Computed values

Task: estimate the r2SCAN+rVV10 result for Al₃InP₄ in #215.
Answer: cell volume V 172.6 Å³ and number of formula units Z 1

Task: estimate the r2SCAN result for O₄SnZn₂ in #91.
Answer: cell volume V 324.0 Å³ and number of formula units Z 4

Task: estimate the PET-OMat-S (machine-learned potential) result for Ta2CuRuNi2Ga2 in C222.
Answer: cell volume V 224.7 Å³ and number of formula units Z 2

Q: What does rev-vdW-DF2 give for BaSrCl4 in R-3m?
A: The cell volume V (hexagonal axes) is 558.0 Å³ and the number of atoms in the cell is 18.

Task: estimate the PET-OMat-S (machine-learned potential) result for AlSnSr in #187.
Answer: cell volume V (Z = 1) 89.59 Å³

Q: What does MACE-MPA-0 (machine-learned potential) give for CdHgSeTe in #26?
A: The cell volume V is 269.2 Å³, the number of formula units Z is 2 and the volume per atom is 33.65 Å³.

Q: What does PBEsol give for InO₆Ti₃ in #146?
A: The cell volume V (hexagonal axes) is 328.1 Å³, the number of formula units Z is 3 and the volume per atom is 10.94 Å³.

Q: What does r2SCAN give for Mo5V3 in Cmmm?
A: The cell volume V is 235.1 Å³, the number of atoms in the cell is 16 and the volume per atom is 14.69 Å³.